DFT results

* high-temperature monoclinic bismuth phosphate, Mg_Bi: r2SCAN with HSE06 band edges (remark: further charges may be stable) number of singly occupied orbitals in the 0 charge state 1, number of singly occupied orbitals in the -1 charge state 0.00
* Na₃ScF₆ (sodium hexafluoroscandate) in P2₁/c, Scᵢ: r2SCAN with HSE06 band edges number of singly occupied orbitals in the +3 charge state 0.00, number of singly occupied orbitals in the +2 charge state 1, number of singly occupied orbitals in the 0 charge state 1